First-principles data

When VSeCl (space group P21/m) is calculated with r2SCAN+D3(BJ) (remark: doubtful: it relaxed to a cell whose proportions differ from the given one's by over 8%; another spin order may be lower), the total magnetic moment per formula unit is 2.00 μB. When TiCrSb (space group P-62m) is calculated with PBE (remark: another spin order may be lower), the net magnetic moment is 1.96 μB per formula unit. When trigonal ReWS$_{3}$Se (space group P3m1, trigonal) is calculated with PBE+D3(BJ) (remark: another spin order may be lower), the net magnetic moment is 0.56 μB per formula unit. We ran r2SCAN+rVV10 on monoclinic NpH$_{2}$Cl$_{8}$ (space group C2/m, monoclinic) and found that its magnetic moment per formula unit is 1.00 μB. When rhombohedral CoCuY$_{2}$O$_{6}$ (space group R$\bar{3}$, rhombohedral) is calculated with r2SCAN+rVV10, the magnetic moment is 2.0 μB/formula unit. When monoclinic VInNdN$_{3}$ (space group P2$_{1}$/c, monoclinic) is calculated with r2SCAN (remark: 4f moments left out), the total magnetic moment is 0.00 μB/formula unit. We ran PBE on rhombohedral Co$_{3}$Ta (space group R$\bar{3}$m, rhombohedral) and found that its net moment per formula unit is 0.00 μB. When cubic strontium nitrate (space group Pa$\bar{3}$, cubic) is calculated with r2SCAN+rVV10, the net moment per formula unit is 0.00 μB. We ran r2SCAN on orthorhombic Nb$_{2}$Sr (space group Pmma, orthorhombic) (remark: the magnetic order is undecided) and found that its total magnetic moment is 0.1 μB per formula unit. When NaCuTiS3 (space group Pnma) is calculated with r2SCAN+rVV10, the total spin moment per formula unit is 0.00 μB. When orthorhombic Pd$_{4}$FeV (space group Cmmm, orthorhombic) is calculated with r2SCAN (remark: doubtful), the total magnetic moment per formula unit is 0.00 μB. We ran r2SCAN+rVV10 on triclinic C$_{24}$H$_{22}$CuN$_{4}$O$_{4}$ (space group P$\bar{1}$, triclinic) and found that its total magnetic moment is 1.00 μB/formula unit.